Simulation summary

We ran r²SCAN+rVV10 on monoclinic CeK2SbSe4 (space group P2/m) and found that its atomic volume is 30 Å3/atom.

When orthorhombic Al2GaP2N (space group Imm2) is calculated with r²SCAN, the atomic volume is 17 Å3/atom.

When a (110)-oriented tetragonal In2CdSe4 surface (space group P-42m) is calculated with r²SCAN+rVV10, the E_surf is 0.6 J/m^2.

When monoclinic BiAg3F7 (space group Cm) is calculated with HSE, the magnitude of the largest Ag magnetic moment within atomic spheres is 0.32 Bohr magnetons and the magnitude of the largest F magnetic moment within atomic spheres is 0.16 Bohr magnetons.

When tetragonal RhNiLaGe2 (space group P4/nmm) is calculated with r²SCAN, the average La Bader charge is 1.56 e, the average Ni Bader charge is -0.52 e, the average Rh Bader charge is -0.63 e and the average Ge Bader charge is -0.21 e.

When monoclinic Hf4Si3AsTe4 (space group P21/m) is calculated with r²SCAN, the calculated energy gap is 0.0 eV.

When rhombohedral SnBi2S4 (space group R-3m) is calculated with r²SCAN's bands fitted to HSE06's (with spin-orbit coupling), the HSE06+SOC band gap of the bands used is 0.46 eV.

We ran r²SCAN on hexagonal V3Ta2Si (space group P63/mmc) and found that its absolute value of eQV_zz/h at the vanadium nucleus is 1.31 MHz, its position of the highest-frequency peak in the vanadium NQR spectrum is 0.254 MHz, its zz component of the Si electric-field-gradient tensor in its principal axis system is -3.21 ×10²¹ V/m² and its Si quadrupolar asymmetry parameter ηQ is 0.00.